DFT results

r²SCANh gives monoclinic Pt15 S16 Tc1 (C2/m) a unit-cell volume of 1100 Å³ and a number of atoms in the cell of 64.
HSE06 predicts that orthorhombic Ag1 Ba4 Li3 P4 (Imm2) has a cell volume V (Z = 2) of 614.0 Å³.
r²SCAN gives HgMo7Si14N28 (P-6m2) a unit-cell volume of 542.5 Å³ and a number of formula units Z of 1.
vdW-DF3-opt2 gives orthorhombic O4 Sn3 Zn1 (Amm2) a unit cell volume (16 atoms) of 284.1 Å³.
r²SCAN predicts that tetragonal Al1 Na1 O4 Si1 (I-4) has a cell volume of 184.7 Å³, a number of atoms in the cell of 14 and a volume per atom of 13.19 Å³.
PBEsol gives monoclinic Ge1 Mg2 P6 Si2 Zn1 (Cm) a volume of the unit cell (24 atoms) of 498.3 Å³ and a volume per atom of 20.76 Å³.
r²SCAN predicts that pinchite (Hg5O4Cl2) has a conventional cell volume (44 atoms) of 846.1 Å³.
PBEsol predicts that La2Cu3Si (Pmm2) has a unit cell volume (Z = 1) of 122.6 Å³.